Simulation summary

Cr2Co3Ir3 (space group Pm) | r²SCAN | net spin moment 0.18 μB per atom
monoclinic ZnSiAsP (space group Cc) | r²SCAN | convex hull distance ΔE_hull 4 meV per atom | cohesion energy 3.44 eV per atom | mass density 4.11 g/cm^3